Computed values

Calculations on Mg_Li in lithium tantalum oxide Li5TaO5 [C2/m] (Wyckoff position 4i (0.29, 0, 0.15)) with r2SCAN with HSE06 band edges (remark: further charges may be stable) yield a number of unpaired electrons in the +1 charge state of 0.00 and a number of unpaired electrons in the 0 charge state of 1.
With r2SCAN+DMFT at 600 K with a fixed double counting, paramagnetic, we obtain for TiCN2 [P2/c] (double counting: fixed, bands: r2scan, kelvin: 600) a band gap of the paramagnetic state from DMFT of 0.0 eV, a m*/m_band (DMFT) of 1.43, a linear specific-heat coefficient γ (DMFT, per f.u.) of 4.2 mJ/(mol K²), a largest long-lived local moment of the paramagnet along a single axis from dynamical mean-field theory of 0.30 Bohr magnetons and a largest DMFT instantaneous local moment m_inst along the spin quantisation axis of 1.58 Bohr magnetons.
Calculations on O vacancy in BaLa2O4 [Pnma] (site 4c at 0.49 0.25 0.28) with r2SCAN with HSE06 band edges (remark: further charges may be stable) yield a zero-phonon line for hole capture in charge state +1 of 3.09 eV, a reorganisation energy λ for hole capture by a centre of charge +1 of 0.71 eV, a mean energy of the phonons coupled to hole capture by a centre of charge +1 of 46 meV, a S (Huang–Rhys, lower bound) for h⁺ capture at q = +1 of 15.4, a classical energy barrier for hole capture by multiphonon emission at charge +1 of 2.01 eV and a luminescence peak if a centre of charge +1 captures a hole radiatively of 2.38 eV.
With DFT (PBEsol), we obtain for the cesium potassium sulfide CsK3S2 [P-4m2] an elastic stiffness constant C13 of 11.27 GPa, an elastic stiffness constant C33 of 32.81 GPa, an elastic stiffness constant C44 of 5.11 GPa, a polycrystalline Poisson's ratio ν (Hill average) of 0.326, a longitudinal sound velocity vl (polycrystalline) of 3.412 km/s and an isotropic aggregate VS of 1.735 km/s.
Calculations on the (102) face of CdSiN2 [I-42d] (terminated by N over Cd2Si2N2, from the bulk band edges) with HSE06 hybrid DFT yield a valence band maximum below the vacuum level of 6.51 eV.
With HSE06 hybrid DFT, we obtain for ZrSn3S6Se2 [R-3m] (keeping the TiSn3S6Se2 lattice) a calculated minimum direct band gap of 1.235 eV.
With HSE06 hybrid DFT, we obtain for cubic Rb2KHoF6 an optical dielectric constant of 1.93, a real part of the refractive index of 1.39, a birefringence Δn of 0.000, an optical reflectivity at photon energies below Eg of 0.027 and an electronic polarisability of 11.4 Å³ per formula unit.
With optPBE-vdW, we obtain for Cu2ZnTiS2Se2 [Ama2] (remark: doubtful: it includes the strain energy of another functional's geometry) a ΔEf of -0.66 eV/atom.